Task: estimate the DFT (PBEsol) result for MnFe2Al (space group P4/mmm).
Answer: magnetic moment 5.89 μB/formula unit

Q: What does DFT (PBEsol) give for GaHf2NbO8 (space group I-42m)?
A: The net moment is 0.00 μB per formula unit.

Task: estimate the DFT (PBEsol) result for sodium manganese(III) oxide (space group No. 13).
Answer: net moment 0.00 μB per formula unit

Q: What does PBEsol+SOC give for CrCsTe₂ (space group No. 12) (remark: another spin order may be lower)?
A: The magnetic moment per formula unit is 3.01 μB.

Q: What does r2SCAN meta-GGA give for SiV (space group No. 11)?
A: The magnetic moment is 0.00 μB per formula unit.

Q: What does r2SCAN meta-GGA give for Ti12SnBi3 (space group Pmmm)?
A: The net moment per formula unit is 10.89 μB.

Q: What does r2SCAN+rVV10 give for AgGaO₂Sn (space group No. 10)?
A: The magnetic moment is 0.00 μB/formula unit.

Task: estimate the DFT (PBEsol) result for InMn₃Pd₄ (space group No. 139) (remark: not the ground state).
Answer: total spin moment 12.99 μB/formula unit

Q: What does PBE+U give for Rb4Mn3ZnF12 (space group Im-3m) (remark: another spin order may be lower)?
A: The total magnetic moment is 5.0 μB/formula unit.

Q: What does r2SCAN meta-GGA give for Sc5ZrCu4 (space group P4/mmm)?
A: The total magnetic moment is 0.00 μB per formula unit.

Task: estimate the r2SCAN meta-GGA result for YFe4Sn6 (space group I-42m).
Answer: total magnetic moment 9.25 μB per formula unit

Task: estimate the HSE06 hybrid DFT result for manganese(II) selenide (space group No. 186).
Answer: magnetic moment 0.00 μB per formula unit